r2SCAN meta-GGA predicts that Hf4AlC2Sb (space group P-6m2) has an electric field gradient V_zz at Sb of -19.6 ×10²¹ V/m², a η_Q(Sb) of 0.00, a magnitude of C_Q(Sb) of 257 MHz and a highest nuclear quadrupole resonance frequency of antimony of 77.1 MHz.
r2SCAN meta-GGA gives CuMnIrS4 (space group Imma, #74) an electric field gradient V_zz at Cu of -0.29 ×10²¹ V/m², a magnitude of C_Q(Cu) of 1.52 MHz, a highest nuclear quadrupole resonance frequency of copper of 0.776 MHz and an electric field gradient V_zz at Mn of 0.67 ×10²¹ V/m².
r2SCAN meta-GGA gives AgPtSbO6 (space group P-31c, #163) an electric field gradient V_zz at Ag of 1.13 ×10²¹ V/m², a η_Q(Ag) of 0.00, an electric field gradient V_zz at Sb of 7.27 ×10²¹ V/m², a η_Q(Sb) of 0.00, a magnitude of C_Q(Sb) of 95.5 MHz and a highest nuclear quadrupole resonance frequency of antimony of 28.6 MHz.
r2SCAN meta-GGA gives Na10EuSn12 (space group I-43m) an electric field gradient V_zz at Eu of 0.00 ×10²¹ V/m², an electric field gradient V_zz at Sn of -9.76 ×10²¹ V/m² and a η_Q(Sn) of 0.65.